First-principles data

When cubic Zn3PdBa (space group Pm-3m) is calculated with LDA+SOC, the unit cell volume is 109.8 Å³ and the number of atoms in the cell is 5.
We ran WC on Sc3C2Br (space group P-3m1) and found that its conventional cell volume (Z = 1) is 91.94 Å³.
We ran r2SCAN on monoclinic AuNi3Hf4 (space group Pm) and found that its volume of the conventional unit cell (8 atoms) is 136.3 Å³.
When cubic Mg6AsP3 (space group Ia-3) is calculated with r²SCAN+rVV10, the cell volume V is 1759 Å³ and the number of formula units Z is 8.
We ran PBEsol on cubic AlAsO4 (space group F-43m) and found that its cell volume V is 491.7 Å³, its number of formula units Z is 4 and its volume per atom is 20.49 Å³.
When orthorhombic InZnNb4Hf4 (space group Cmmm) is calculated with LDA, the unit cell volume (20 atoms) is 368.3 Å³.
We ran HSE06+D3(BJ) on trigonal Sn2ZrS3Se3 (space group P3m1) and found that its volume of the unit cell is 206.6 Å³ and its number of atoms in the cell is 9.
We ran r2SCAN on MgCu5S5Se (space group P3m1) and found that its volume of the unit cell (12 atoms) is 221.9 Å³.
We ran PBEsol on cubic Na2KP (space group Fm-3m) and found that its unit cell volume (Z = 4) is 366.5 Å³.
When monoclinic C6H21BN3P (space group Cc) is calculated with optPBE-vdW, the volume of the unit cell (Z = 4) is 1083 Å³.
We ran r²SCAN+D3(BJ)-ATM on tetragonal Lu2Sr2BaO6 (space group I4/mmm) and found that its unit-cell volume is 373.6 Å³ and its number of formula units Z is 2.
When tetragonal Cu6MoTi (space group P4/mmm) is calculated with PET-OMat-S (machine-learned potential), the unit-cell volume is 105.2 Å³ and the number of formula units Z is 1.